Computed values

According to r2SCAN+rVV10, GaAlSe3 in Cc has a bulk modulus K of 38 GPa.